Computed values

monoclinic Ag2CdSnSe3S (space group Cm)
functional: r2SCAN with spin–orbit coupling
remark: The undoped crystal's own electrons and holes change the coefficient by 10 μV/K or more up to 10¹⁹ per cm³ at 600 K and up to 10²⁰ at 900 K, and the second set's often at heavier doping and lower temperature too. Those values, of which some even have their sign reversed, hang on the gap, and on giving electrons and holes the same relaxation time. r2SCAN usually makes a gap too narrow. HSE06 gives these bands a gap of 0.81 eV
S (undoped, highest-σ direction, 300 K): -216 uV/K
S (undoped, highest-σ direction, 600 K): -112 uV/K
S (undoped, highest-σ direction, 900 K): -69 uV/K
zero-doping Seebeck coefficient at 300 K in the second most conductive principal direction: -439 uV/K
zero-doping Seebeck coefficient at 600 K in the second most conductive principal direction: -216 uV/K
zero-doping Seebeck coefficient at 900 K in the second most conductive principal direction: -146 uV/K

tetragonal Ca2PdGa12 (space group P4/mmm)
functional: r2SCAN
distance between nearest gallium atoms: 2.44 Å
Pd–Ga nearest-neighbor distance: 2.56 Å
Ca–Ga nearest-neighbor distance: 3.19 Å